DFT results

Calculations on a F interstitial defect (F(i)) in Ca2Pd9As3 in C2/c, No. 15 with DFT (r2SCAN) yield a binding energy of one added F atom of 3.09 eV, a volume that one added F atom takes up of 20.9 Å³ and a change of the cell's net moment with one F atom added of 0.00 μB.